According to G0W0@r²SCAN, Ca2V3O8 (C2/m) (start: r²SCAN) has a spin splitting of the conduction band edge (r2SCAN+G0W0) of 0.56 eV and an energy separation between the spin-up and spin-down valence band maxima in single-shot GW starting from r2SCAN of 2.63 eV.